Simulation summary

At the PET-OMat-S (machine-learned potential) level, Ag1 In1 Ni1 Pd1 [P3m1, trigonal] shows a conventional cell volume of 66.86 Å³, a number of atoms in the cell of 4 and a volume per atom of 16.71 Å³.

At the PBE+D3(BJ) level, ordered MgS<sub>0.5</sub>Se<sub>0.5</sub> [R3m, rhombohedral] shows a unit cell volume (hexagonal axes) of 287.5 Å³, a number of atoms in the cell of 12 and a volume per atom of 23.96 Å³.

According to AM05, Al1 Ga1 O3 [Pm-3m, cubic] has a volume of the unit cell (5 atoms) of 48.10 Å³.

At the PET-OMat-S (machine-learned potential) level, SbB3N4 [Amm2] shows a cell volume V (16 atoms) of 215.2 Å³.

According to r2SCAN, As5 Ba2 Ni6 [I4/mmm, tetragonal] has a volume of the unit cell of 478.4 Å³ and a number of formula units Z of 2.

According to LDA, Al1 Ru2 Ta1 [P4/mmm, tetragonal] has a volume of the conventional unit cell (4 atoms) of 56.47 Å³ and a volume per atom of 14.12 Å³.

According to vdW-DF, S [Cmcm, orthorhombic] has a unit-cell volume (8 atoms) of 217.7 Å³.

According to r2SCAN+U, Ca1 Mg14 O16 Ti1 [P4/mmm, tetragonal] has a unit-cell volume (32 atoms) of 312.0 Å³.

At the PET-OMAD-S (machine-learned potential) level, ordered W<sub>0.5</sub>Mo<sub>0.5</sub> [Cmmm, orthorhombic] shows a volume of the conventional unit cell (12 atoms) of 186.3 Å³.

At the HSE06 level, Cd2ZnO3 [Cmc21] shows a cell volume V (24 atoms) of 351.8 Å³ and a volume per atom of 14.66 Å³.

According to PET-MAD-S 1.6 (machine-learned potential), stannite Cu2ZnGeSe4 [I-42m] has a volume of the unit cell (Z = 2) of 349.5 Å³ and a volume per atom of 21.84 Å³.

According to PET-OMat-S (machine-learned potential), Mn5 Ru1 [P-62m, hexagonal] has a volume of the unit cell (6 atoms) of 67.30 Å³ and a volume per atom of 11.22 Å³.